DFT results

Ba1 N2 Ta1 [P4/nmm] | r2SCAN+rVV10 | volume of the unit cell 135.4 Å³ | number of atoms in the cell 8
Mg1 Sn3 Sr1 [I-4m2] | PBEsol | volume of the unit cell 289.3 Å³ | number of formula units Z 2
Cu2MgCl4 [P-42m] | GFN1-xTB (tight binding) | volume of the unit cell (7 atoms) 161.6 Å³ | volume per atom 23.09 Å³
Pt6 Sc1 Zn1 [P4/mmm] | LDA | volume of the unit cell (Z = 1) 117.9 Å³
Sr2NiMoO6 [I4/m] | r2SCAN | volume of the unit cell (Z = 2) 242.4 Å³
Al2 Br2 Te4 Zr1 [P-3m1] | r2SCAN+D4 | volume of the unit cell 297.8 Å³ | number of formula units Z 1 | volume per atom 33.09 Å³
Ga2 Sr1 [P6/mmm] | LDA | volume of the unit cell 72.83 Å³ | number of formula units Z 1
YTi2Si2 [I4/mmm] | r2SCAN | volume of the unit cell 185.3 Å³ | number of atoms in the cell 10
Ca1 Co2 Ge2 [I4/mmm] | LDA | volume of the unit cell (10 atoms) 152.5 Å³ | volume per atom 15.25 Å³
In1 Na2 Rh1 Se4 [P2/m] | PET-OMat-S (machine-learned potential) | volume of the unit cell (8 atoms) 184.1 Å³
N2 Nb1 Ta1 [Imm2] | PET-MAD-S 1.6 (machine-learned potential) | volume of the unit cell 86.80 Å³ | number of formula units Z 2 | volume per atom 10.85 Å³
rock salt InN | GFN1-xTB (tight binding) | volume of the unit cell 114.8 Å³ | number of atoms in the cell 8
rock salt EuTe | PBE | volume of the unit cell (8 atoms) 277.4 Å³
Ta1 W3 [Fm-3m] | PBE | volume of the unit cell 264.6 Å³ | number of formula units Z 4
Au2 Cs2 Se1 Te3 Zn2 [Cm] | PET-MAD-S 1.6 (machine-learned potential) | volume of the unit cell 669.4 Å³ | number of formula units Z 2
As1 Cl1 Se1 [P3m1] | rVV10 | volume of the unit cell (3 atoms) 73.96 Å³
Ge1 Sn1 [P63mc] | GFN1-xTB (tight binding) | volume of the unit cell 113.1 Å³ | number of formula units Z 2
As1 F6 Rb1 [R-3] | PBE+D3 (remark: doubtful) | volume of the unit cell (hexagonal axes, 24 atoms) 403.3 Å³
C4H8MoNO3S2 [P21] | r2SCAN+rVV10 | volume of the unit cell 868.7 Å³ | number of formula units Z 4
C1 Sn9 [I-4] | PBEsol | volume of the unit cell 597.5 Å³ | number of atoms in the cell 20 | volume per atom 29.87 Å³
As1 N1 Sr2 Zn1 [P21/m] | PET-MAD-S 1.6 (machine-learned potential) | volume of the unit cell 226.0 Å³ | number of atoms in the cell 10
As1 Be2 P3 Si2 [C2] | PET-OMat-S (machine-learned potential) | volume of the unit cell 279.1 Å³ | number of formula units Z 2 | volume per atom 17.44 Å³
zinc-blende GaP [F-43m] | r2SCAN | volume of the unit cell 164.5 Å³ | number of formula units Z 4
Co2 Rh1 Ta1 [P4/mmm] | PET-OMat-S (machine-learned potential) | volume of the unit cell 51.97 Å³ | number of atoms in the cell 4
Mo2VSi3 [Amm2] | r2SCAN+SOC | volume of the unit cell (12 atoms) 164.4 Å³ | volume per atom 13.70 Å³
Ta1 Te5 [Cmcm] | rev-vdW-DF2 | volume of the unit cell (Z = 4) 738.0 Å³
Br6 K1 Pb1 Sb1 [P-31c] | r2SCAN+rVV10 | volume of the unit cell 661.9 Å³ | number of atoms in the cell 18
Sr2GeO4 [P21/m] | rigid-ion Morse (force field) | volume of the unit cell (14 atoms) 235.0 Å³ | volume per atom 16.79 Å³
AlGa3O6 [Pc] | r2SCAN | volume of the unit cell 182.0 Å³ | number of formula units Z 2 | volume per atom 9.101 Å³
InS [Pm-3m] | PET-MAD-S 1.6 (machine-learned potential) | volume of the unit cell (2 atoms) 41.11 Å³ | volume per atom 20.55 Å³
zircon-type LuPO4 [I41/amd] | r2SCAN | volume of the unit cell (24 atoms) 275.6 Å³
Ag1 La1 Pt2 Zn1 [F222] | HSE06 | volume of the unit cell (20 atoms) 405.2 Å³